ZrTaAg (space group P4/nmm) | r2SCAN meta-GGA | bulk modulus 136 GPa
(NH4)2K10NaZn6RhF28 (space group P1, #1) | r²SCAN+rVV10 | bulk modulus 58 GPa
LaZr2Zn9 (space group R-3m, #166) | r2SCAN meta-GGA | bulk modulus 97 GPa
KCN (space group Pmmn, #59) | AM05 | bulk modulus 14 GPa; vs experiment: KCN (NaCl type, Fm-3m): bulk modulus = 14.3 GPa
YScCTe (space group P63mc) | r2SCAN meta-GGA | bulk modulus 98 GPa
Ir2FeGa (space group P42/mmc) | r2SCAN meta-GGA | bulk modulus 254 GPa
PtAg5 (space group P4/mmm) | r2SCAN meta-GGA | bulk modulus 122 GPa
La3Al2I4 (space group P-3m1, #164) | r2SCAN meta-GGA | bulk modulus 18 GPa
AgZn4In (space group F-43m, #216) | r2SCAN meta-GGA | bulk modulus 78 GPa
WNbV2C3 (space group R3m, #160) | MACE-MPA-0 (machine-learned potential) | bulk modulus 288 GPa
Ag2ZnO2 (space group P43212) | r2SCAN meta-GGA | bulk modulus 106 GPa
NbW3Al2N6 (space group R3, #146) | DFT (PBEsol) | bulk modulus 259 GPa
Cu4Au3Al2 (space group P-1, #2) | r2SCAN meta-GGA | bulk modulus 151 GPa
beta-PrZnPO (space group R-3m, #166) | r2SCAN meta-GGA | bulk modulus 103 GPa
Sr2PdAgIn4 (space group Amm2, #38) | r2SCAN meta-GGA | bulk modulus 48 GPa
Zr4Co2N (space group Fd-3m) | r2SCAN meta-GGA | bulk modulus 153 GPa
SrPb2In2O8 (space group P21/m) | r2SCAN meta-GGA | bulk modulus 107 GPa
Cd3ZnS3Te (space group R3m, #160) | PET-OMAD-S (machine-learned potential) | bulk modulus 57 GPa
RhAgCu2 (space group Fm-3m, #225) | DFT (PBEsol) | bulk modulus 177 GPa
CeMnSi (space group P4/nmm) | r2SCAN meta-GGA | bulk modulus 62 GPa
andradite garnet Ca3Fe2Si3O12 | r²SCAN+U | bulk modulus 155 GPa; vs experiment: bulk modulus = 158.8 GPa (andradite, 298 K)
Hf2TiCu4Si4 (space group Immm, #71) | r2SCAN meta-GGA | bulk modulus 161 GPa
Hf2ZrVN4 (space group Pmmm, #47) | DFT (PBEsol) (remark: doubtful: the run may have ended in a false, metastable or unconverged electronic or spin state) | bulk modulus 281 GPa
Hf2Pt (space group Fd-3m, #227) | DFT (PBEsol) | bulk modulus 157 GPa